{"compound": "L12 TiPd3", "system": "-0.75% biaxial strain in the (111) plane", "method": "HSE06", "lowest ω_opt(Γ) (< 0 if imaginary) [cm⁻¹]": 126.4}
{"compound": "SrMnSbF", "space_group": "P4/nmm", "method": "r2SCAN", "dω/dP of the highest-frequency phonon [cm-1/GPa]": 7.6, "mode Grüneisen parameter of the highest-frequency phonon": 1.43, "minimum phonon Gruneisen parameter with a low-frequency cutoff of 50 cm-1": 0.5, "bulk modulus (K) [GPa]": 49}
{"compound": "Ta2Ag2C", "space_group": "#166", "method": "r2SCAN+SOC", "enthalpy of formation [eV atom⁻¹]": -0.22}
{"compound": "CaMgTe2", "space_group": "R-3m", "system": "-3.6% biaxial strain in the (0001) plane, other dimensions held", "method": "r2SCAN", "calculated energy band gap [eV]": 1.92}
{"compound": "SrZnTeO5", "space_group": "#15", "method": "r2SCAN", "lowest ω_opt(Γ) (< 0 if imaginary) [cm⁻¹]": 52.79}
{"compound": "La4RuCu3", "space_group": "P4/mmm", "method": "r2SCAN", "average Bader volume of La [Å³]": 23.2, "average Bader volume of Ru [Å³]": 26.1, "average Bader volume of Cu [Å³]": 23.9}
{"compound": "BaAg2IrF8", "space_group": "#10", "method": "HSE06", "magnetic moment [μ_B/atom]": 0.08}
{"compound": "Mn2Pd2B", "space_group": "#123", "method": "r2SCAN", "shear elastic modulus [GPa]": 52, "E [GPa]": 137}
{"compound": "Ga2Al2Sb2O9", "space_group": "Pbam", "system": "at 300 K", "method": "r2SCAN", "phononic part of the thermal conductivity [W/m-K]": 5.0, "κ_lat without phonon-isotope scattering [W/m-K]": 5.0, "phonon thermal conductivity κph in grains of size 100 nm [W/m-K]": 3.2, "lattice thermal diffusivity [mm²/s]": 2.0, "heat capacity at constant volume (Cv) [MJ/(m³ K)]": 2.48}
{"compound": "Ir2Rh2Cu", "space_group": "Cm", "system": "at 10 GPa", "method": "HISS", "electronic density of states near the Fermi level (within about 0.2 eV) [states/eV per atom]": 0.683}
{"compound": "Sr6LaCr(BO3)6", "space_group": "#148", "method": "HSE06", "calculated energy band gap [eV]": 5.32}
{"compound": "Ca2LuSbO6", "space_group": "#148", "method": "r2SCAN shifted to the HSE06 gap", "n∞": 1.87, "electronic part of the relative permittivity (εel)": 3.49, "real part of the complex refractive index at 589 nm": 1.90, "long-wavelength refractive-index anisotropy": 0.029, "double refraction for 589 nm light": 0.030, "Abbe number": 49}